{"formula": "ZnMo₂Ti₃", "sg": "#65", "xc": "r²SCAN", "nearest neighbours (Ti–Mo) [Å]": 2.65, "nearest neighbours (Ti–Zn) [Å]": 2.75}
{"formula": "PdF₂", "sg": "#152", "xc": "r²SCAN", "nearest neighbours (Pd–F) [Å]": 1.98}
{"formula": "SnNp₂F₁₁", "sg": "#72", "xc": "r²SCAN+U", "nearest neighbours (Sn–F) [Å]": 2.09, "nearest neighbours (Np–F) [Å]": 2.18}
{"formula": "PtBaP", "sg": "#14", "xc": "r²SCAN+rVV10", "nearest neighbours (Pt–P) [Å]": 2.28, "nearest neighbours (Ba–P) [Å]": 3.24}
{"formula": "Ac₃PrCs₄S₈", "sg": "#166", "xc": "r²SCAN+rVV10", "nearest neighbours (Pr–S) [Å]": 2.92, "nearest neighbours (Ac–S) [Å]": 2.99, "nearest neighbours (Cs–S) [Å]": 3.53}
{"formula": "GaAg₄Mg", "sg": "#123", "xc": "r²SCAN", "nearest neighbours (Ag–Ga) [Å]": 2.80, "nearest neighbours (Mg–Ag) [Å]": 2.86}
{"formula": "Al₆MnTa₆", "sg": "#166", "xc": "r²SCAN", "nearest neighbours (Ta–Ta) [Å]": 2.49, "nearest neighbours (Al–Al) [Å]": 2.55, "nearest neighbours (Mn–Al) [Å]": 2.55, "nearest neighbours (Ta–Al) [Å]": 2.85}
{"formula": "Sc₅GeO₅", "sg": "#12", "xc": "r²SCAN", "nearest neighbours (Sc–O) [Å]": 1.94, "nearest neighbours (Sc–Ge) [Å]": 2.39}
{"formula": "Zr4PtAu3", "sg": "Cm", "xc": "r²SCAN", "nearest neighbours (Zr–Pt) [Å]": 2.70, "nearest neighbours (Zr–Au) [Å]": 2.82}
{"formula": "RhCuSr₂O₅", "sg": "#36", "xc": "r²SCAN", "nearest neighbours (Cu–O) [Å]": 1.81, "nearest neighbours (Rh–O) [Å]": 1.97, "nearest neighbours (Sr–O) [Å]": 2.51}
{"formula": "Nb₂Tl₅Cl₁₂", "sg": "#12", "xc": "r²SCAN+rVV10", "nearest neighbours (Nb–Cl) [Å]": 2.37, "nearest neighbours (Tl–Cl) [Å]": 2.92}
{"formula": "BaFe2GeN2", "sg": "P21/m", "xc": "r²SCAN", "nearest neighbours (Fe–N) [Å]": 1.73, "nearest neighbours (Fe–Ge) [Å]": 2.40, "nearest neighbours (Ba–N) [Å]": 2.80}
{"formula": "Al₉Ni₂Ca", "sg": "#191", "xc": "r²SCAN", "nearest neighbours (Ni–Al) [Å]": 2.26, "nearest neighbours (Ca–Al) [Å]": 3.46}
{"formula": "Cu₄RbCl₇", "sg": "#31", "xc": "r²SCAN+U+rVV10", "nearest neighbours (Cu–Cl) [Å]": 2.21, "nearest neighbours (Rb–Cl) [Å]": 3.40}
{"formula": "SrCu2GeP", "sg": "I4mm", "xc": "r²SCAN", "nearest neighbours (Cu–P) [Å]": 2.43, "nearest neighbours (Cu–Ge) [Å]": 2.46, "nearest neighbours (Sr–P) [Å]": 3.18}
{"formula": "WMn₂Ge", "sg": "#139", "xc": "r²SCAN", "nearest neighbours (Mn–Mn) [Å]": 2.64, "nearest neighbours (W–Ge) [Å]": 2.64}
{"formula": "GaK₃S₃", "sg": "#14", "xc": "r²SCAN+rVV10", "nearest neighbours (Ga–S) [Å]": 2.24, "nearest neighbours (K–S) [Å]": 3.09}
{"formula": "Mn₂La₂BaO₇", "sg": "#139", "xc": "r²SCAN+U", "nearest neighbours (Mn–O) [Å]": 1.98, "nearest neighbours (La–O) [Å]": 2.35, "nearest neighbours (Ba–O) [Å]": 2.79}
{"formula": "YHfRh", "sg": "Pnma", "xc": "r²SCAN", "nearest neighbours (Hf–Rh) [Å]": 2.57, "nearest neighbours (Y–Rh) [Å]": 2.83}
{"formula": "Mg5AgIn6", "sg": "Immm", "xc": "r²SCAN", "nearest neighbours (Mg–In) [Å]": 3.07, "nearest neighbours (Mg–Ag) [Å]": 3.08}
{"formula": "U₂TlRb₃Te₆", "sg": "#12", "xc": "r²SCAN+rVV10", "nearest neighbours (U–Te) [Å]": 2.92, "nearest neighbours (Tl–Te) [Å]": 3.38, "nearest neighbours (Rb–Te) [Å]": 3.52}
{"formula": "Al₅Co₂Y₃", "sg": "#127", "xc": "r²SCAN", "nearest neighbours (Co–Al) [Å]": 2.54, "nearest neighbours (Y–Co) [Å]": 2.81, "nearest neighbours (Y–Al) [Å]": 3.07}
{"formula": "Pa₃ScRb₄Te₈", "sg": "#166", "xc": "r²SCAN+rVV10", "nearest neighbours (Sc–Te) [Å]": 3.00, "nearest neighbours (Pa–Te) [Å]": 3.13, "nearest neighbours (Rb–Te) [Å]": 3.55}
{"formula": "In₂TlKI₈", "sg": "#119", "xc": "r²SCAN+rVV10", "nearest neighbours (In–I) [Å]": 2.73, "nearest neighbours (Tl–I) [Å]": 3.51, "nearest neighbours (K–I) [Å]": 3.53}